Q: What does r2SCAN give for VTa3Ge2C2 (space group P3m1)?
A: The ħω_p (intraband, unscreened) is 4.31 eV, the minimum unscreened plasma energy over polarizations is 4.04 eV, the lowest plasmon energy is 21.82 eV, the negative of the ratio of the real to the imaginary part of the permittivity at 633 nm is 0.03, the absorptance averaged over the solar spectrum in the opaque limit is 42 % and the daylight transmittance of a 10 nm film is 25 %.

Task: estimate the r2SCAN result for In4PtIrLa2 (space group Amm2).
Answer: ħω_p (intraband, unscreened) 3.39 eV, minimum unscreened plasma energy over polarizations 3.32 eV, lowest plasmon energy 12.55 eV, absorptance averaged over the solar spectrum in the opaque limit 45 %, daylight transmittance of a 10 nm film 23 % and hyperbolic bandwidth 0.00 eV

Task: estimate the r2SCAN result for Zn2Ag3Sr (space group Cmcm).
Answer: ħω_p (intraband, unscreened) 4.83 eV, minimum unscreened plasma energy over polarizations 3.45 eV, lowest plasmon energy 7.93 eV, negative of the ratio of the real to the imaginary part of the permittivity at 633 nm 1.0, absorptance averaged over the solar spectrum in the opaque limit 27 % and daylight transmittance of a 10 nm film 31 %

Task: estimate the r2SCAN result for Rh2LaB2 (space group Fddd).
Answer: ħω_p (intraband, unscreened) 3.52 eV, minimum unscreened plasma energy over polarizations 3.03 eV, lowest plasmon energy 12.28 eV, absorptance averaged over the solar spectrum in the opaque limit 51 %, daylight transmittance of a 10 nm film 27 % and hyperbolic bandwidth 0.00 eV

Q: What does r2SCAN give for Ga5In2Mg5 (space group C2/m)?
A: The ħω_p (intraband, unscreened) is 6.94 eV, the minimum unscreened plasma energy over polarizations is 6.10 eV, the lowest plasmon energy is 12.59 eV, the negative of the ratio of the real to the imaginary part of the permittivity at 633 nm is 1.1, the absorptance averaged over the solar spectrum in the opaque limit is 16 % and the daylight transmittance of a 10 nm film is 11 %.

Q: What does r2SCAN+rVV10 give for NiNb2Te6 (space group C2/m)?
A: The ħω_p (intraband, unscreened) is 1.96 eV, the minimum unscreened plasma energy over polarizations is 0.73 eV, the lowest plasmon energy is 18.06 eV, the absorptance averaged over the solar spectrum in the opaque limit is 57 %, the daylight transmittance of a 10 nm film is 35 % and the hyperbolic bandwidth is 0.05 eV.

Task: estimate the r2SCAN result for Zn5Pd6Ca (space group Cmmm).
Answer: ħω_p (intraband, unscreened) 5.59 eV, minimum unscreened plasma energy over polarizations 4.66 eV, lowest plasmon energy 11.32 eV, negative of the ratio of the real to the imaginary part of the permittivity at 633 nm 0.61, absorptance averaged over the solar spectrum in the opaque limit 35 % and daylight transmittance of a 10 nm film 37 %

Task: estimate the r2SCAN result for Sn2Pd4ScY (space group R-3m).
Answer: ħω_p (intraband, unscreened) 4.51 eV, minimum unscreened plasma energy over polarizations 4.05 eV, lowest plasmon energy 12.85 eV, negative of the ratio of the real to the imaginary part of the permittivity at 633 nm 0.36, absorptance averaged over the solar spectrum in the opaque limit 45 % and daylight transmittance of a 10 nm film 41 %

Q: What does r2SCAN give for IrRhLa2 (space group Amm2)?
A: The ħω_p (intraband, unscreened) is 2.47 eV, the minimum unscreened plasma energy over polarizations is 1.94 eV, the lowest plasmon energy is 10.77 eV, the absorptance averaged over the solar spectrum in the opaque limit is 41 %, the daylight transmittance of a 10 nm film is 16 % and the hyperbolic bandwidth is 0.00 eV.

Q: What does r2SCAN give for Sc4CO2N (space group I4/mmm)?
A: The ħω_p (intraband, unscreened) is 4.27 eV, the lowest plasmon energy is 13.30 eV, the absorptance averaged over the solar spectrum in the opaque limit is 60 %, the daylight transmittance of a 10 nm film is 59 %, the hyperbolic bandwidth is 0.00 eV and the interband ε2 averaged over 800–2500 nm is 4.0.

Q: What does r2SCAN give for Cu7Rh3 (space group C2/m)?
A: The ħω_p (intraband, unscreened) is 3.83 eV, the minimum unscreened plasma energy over polarizations is 3.04 eV, the negative of the ratio of the real to the imaginary part of the permittivity at 633 nm is 0.53, the absorptance averaged over the solar spectrum in the opaque limit is 31 %, the daylight transmittance of a 10 nm film is 22 % and the hyperbolic bandwidth is 0.00 eV.

Task: estimate the r2SCAN result for Sc4GeCBi (space group Cmcm).
Answer: ħω_p (intraband, unscreened) 2.18 eV, minimum unscreened plasma energy over polarizations 2.11 eV, lowest plasmon energy 15.31 eV, absorptance averaged over the solar spectrum in the opaque limit 56 %, daylight transmittance of a 10 nm film 29 % and hyperbolic bandwidth 0.00 eV